Simulation summary

PET-OMat-S (machine-learned potential) gives Ru substituting for Ir (Ru_Ir) (site 1 of 2) in Rh3Ir3Sc2B4 [P2/m, monoclinic] (1 out of 6) an energy of substitution of 0.1 eV.
r²SCAN predicts that CsIF6 [R-3, rhombohedral] has a m_e* of 3.60 m0.
r²SCAN gives MgPd6Zn5 [Cmmm] a real part of the dielectric function at 633 nm of -6.9 and an ε″(633 nm) of 10.
rev-vdW-DF2 predicts that TiPt2SSe5 [Cm] (on the lattice of HfPt2SSe5) has a calculated direct band gap of 0.471 eV.
PBEsol+DMFT gives SrLuFe2O5 [P4/mmm] a largest lasting magnetic moment of any d shell in the paramagnetic regime of 4.088 Bohr magnetons and a max. instantaneous d moment of 4.153 Bohr magnetons.
r²SCAN predicts that Al4ZnAs4Se [R3m, rhombohedral] has a shear modulus of 42 GPa and a modulus of elasticity in tension of 105 GPa.
HSE06 gives B_i diffusion in zinc-blende InP (q=+3) (remark: The lowest form's or the saddle's largest moves, in the smaller cell and then in HSE06, add up to over 0.8 Å, so HSE06's value is less sure) an E_m (3D) of 1.35 eV.
PBEsol predicts that ordered Mg0.25Zn0.75Se [P-43m, cubic] has a one-third of the trace of the high-frequency dielectric tensor of 6.649, a mean κ_lat (T = 300 K) of 11.72 W/m-K, an average lattice thermal conductivity of the isotopically pure crystal at room temperature of 12.20 W/m-K, a long-wavelength refractive index n_∞ averaged over polarisation directions of 2.579 and an optical birefringence (extraordinary minus ordinary) of 0.000.
r2SCAN+SOC gives a neutral missing Rh atom (v_Rh) in Rh6In3B2Sn2 [P-62m, hexagonal] (26-atom supercell, referenced to the pure elements) (remark: doubtful: it includes the strain energy of another functional's geometry) a defect formation enthalpy ΔH_f of 1.9 eV.
r²SCAN predicts that the (001) face of NaHSeO4 [P21/c, monoclinic] (Na termination above O, from the bulk band edges) has a surface ionisation energy of 7.0 eV.
r²SCAN gives ZnAgSrBa [F-43m, cubic] an imaginary part of the interband dielectric function at 0.5 eV of 78, an imaginary part of the interband dielectric function at 0.75 eV of 31, an imaginary part of the interband dielectric function at 1 eV of 13, an imaginary part of the interband dielectric function at 1.25 eV of 8.9, an imaginary part of the interband dielectric function at 1.5 eV of 7.8 and an imaginary part of the interband dielectric function at 2 eV of 6.6.
r2SCAN+SOC gives ZrY2N3 [P-3m1, trigonal] an enthalpy of formation of -2.0 eV atom⁻¹.